Computed values

formula, space group, case, functional, minimum static SCPH frequency in the supercell at 300 K with a machine-learned potential corrected to r2SCAN [cm^-1], "static frequency of the softest cell-doubling mode at 300 K (SCPH, r2SCAN-corrected potential) [cm^-1]", static SCPH frequency of the lowest zone-center optical mode at 300 K using an r2SCAN-corrected MLIP [cm^-1], "degree of anharmonicity at 300 K with zero-point vibrations included (SCPH, ML potential corrected to r2SCAN)", vibrational free energy at 300 K from SCPH with an r2SCAN-corrected potential [meV per atom], "S_vib (300 K, SCPH, r2SCAN-corrected MLIP) [J/(mol K)]"
Hg4PdSr, "Cmcm, no. 63", temperature: 300, "self-consistent phonons (a learned potential corrected by r²SCAN, on DFT's structure as the potential relaxed it when warm)", 10, 10, 21, 0.38, -95.7, 333.6
Sr4PI5, "C2/m, no. 12", temperature: 300, "self-consistent phonons (a learned potential corrected by r²SCAN, on DFT's structure as the potential relaxed it when warm)", 10, 17, 30, 0.25, -71.3, 484
Ba10Sb4O3, "I4/mmm, no. 139", temperature: 300, "self-consistent phonons (a learned potential corrected by r²SCAN, on DFT's structure as the potential relaxed it when warm)", 14, 14, 26, 0.29, -66.3, 792